{"formula": "BaSrNb2O6", "sg": "Fm-3m", "xc": "DFT (r2SCAN)", "crystallographic density D_x [g cm⁻³]": 6.24, "decomposition energy (negative if stable) [meV per atom]": 6, "energy of cohesion [eV per atom]": 6.47, "DOS at the Fermi level [per eV per atom]": 0.24}